Simulation summary

At the r2SCAN meta-GGA level, tetragonal RhAu8 (I4/mmm, #139) shows a plasma frequency of 5.74 eV, a rms Fermi velocity of 6.55 ×10⁵ m/s, a resistivity times mean free path of 10.8 ×10⁻¹⁶ Ω m², a lowest plasma frequency of 5.50 eV, a highest plasma frequency of 5.85 eV and a resistivity times mean free path along best axis of 10.6 ×10⁻¹⁶ Ω m².